| formula | space group | theory | result |
|---|---|---|---|
| trigonal Mn2BaF6 | P-31m | MACE-MPA-0 (machine-learned potential) | volume of the unit cell 159.2 Å³; number of formula units Z 1; volume per atom 17.69 Å³ |
| orthorhombic RuMn3Cr4 | Pmmm | MACE-MPA-0 (machine-learned potential) | volume of the unit cell (8 atoms) 97.53 Å³ |
| rhombohedral GaLi2Sr | R-3m | r2SCAN | volume of the unit cell (hexagonal axes, Z = 3) 292.2 Å³ |
| Y3Pd12Bi | P4/mmm | r2SCAN | unit cell volume 275.2 Å³; number of formula units Z 1 |